Calculated properties

an Y contact to Cd2SeTe(001) was studied in DFT-r2SCAN, where its interface energy equals -3.37 J/m^2.
Pt1 Rh1 Sn2 [P-3m1] was studied in DFT-r2SCAN, where its formation energy from the elements equals -0.56 eV atom⁻¹.
Bi1 Mg1 O6 Rh2 [R3] was studied in DFT-HSE06, where its largest sphere-integrated O moment magnitude equals 0.15 μB and its largest sphere-integrated Rh moment magnitude equals 0.12 μB.
A neutral P monovacancy in chalcopyrite cadmium tin phosphide (P-rich conditions) was studied in r2SCAN+rVV10, where its unrelaxed defect formation energy equals 2.38 eV and its net moment change equals 1 μB.
In1 Sc2 Si1 [P21/m] was studied in DFT-r2SCAN, where its elastic constant C46 equals 18.1 GPa.
Within DFT-r2SCAN, Ga1 Mg2 Rh4 Zr1 [P4/mmm] is found to have a Zr 4d electron count per atom (filled states) of 2.9, a zirconium 4d band centre (filled states only, Fermi level at zero) of -3.04 eV, a Rh 4d electron count per atom (filled states) of 8.6, a rhodium 4d band centre (filled states only, Fermi level at zero) of -2.56 eV, a Ga 4s electron count per atom (filled states) of 1.2 and a gallium 4s band centre (filled states only, Fermi level at zero) of -7.25 eV.
Be2 O7 Rb2 Si2 [Pnn2] was studied in DFT-r2SCAN, where its bulk modulus K equals 55 GPa.
Within Boltzmann equation in PET-OMat, on a structure that the potential relaxed and DFT didn't, Ag4 Ni2 O9 Te2 [Cm] (temperature: 300) is found to have a MLIP-BTE ⟨κ_lat⟩ at 300 K of 0.99 W m⁻¹ K⁻¹, a lattice contribution to the thermal conductivity at 300 K, maximum over all directions (Boltzmann transport, machine-learnt potential) of 1.26 W m⁻¹ K⁻¹, a smallest principal value of the MLIP-based BTE lattice thermal conductivity tensor at 300 K of 0.59 W m⁻¹ K⁻¹, a lattice thermal conductivity anisotropy ratio κ_max/κ_min at 300 K (BTE, machine-learned potential) of 2.12, an isotropic average of κ_l at 300 K in the absence of isotopic disorder (MLFF-based Boltzmann transport calculation) of 1.00 W m⁻¹ K⁻¹ and a mode-averaged relative phonon linewidth ⟨Γ/ω⟩ (MLFF + BTE, 300 K) of 7.98 %.